Computed values

Calculations on cubic ordered Hg0.5Zn0.5Ga2O4 (F-43m, No. 216) (temperature: 300, bands: hse06, carriers: electrons, doping: 19) with AMSET (r2SCAN's bands fitted to HSE06's, with spin-orbit coupling) yield a Seebeck coefficient with 10¹⁹ electrons per cm³ at 300 K by AMSET of -110 μV/K, a peak power factor with electrons at 300 K by AMSET of 3.6 μW/(cm K²), a peak power factor with electrons at 300 K by AMSET along the best axis of 3.6 μW/(cm K²), a ratio of the best axis's peak power factor with electrons at 300 K by AMSET to the worst axis's at that doping of 1.0 and a peak figure of merit with electrons at 300 K for an assumed lattice of 0.10.